[HSE06] K6TlBr8 (P-31m): largest magnitude of the magnetisation integrated over one Tl-centred atomic sphere = 0.27 μB
[HSE06] CrMoO₄F(100) surface (P4/nmm), outermost layer O, subsurface CrMoO₂F, from the bulk band edges: surface ionisation energy = 8.51 eV
[r²SCAN] MgNbPd₄ (C2/m): C11 = 278 GPa, C12 = 93.7 GPa, C13 = 122 GPa, C22 = 246 GPa, C23 = 125 GPa, C33 = 246 GPa
[HSE06] Ir₂Si₃Te₃ (R3̄): calculated electronic band gap = 1.47 eV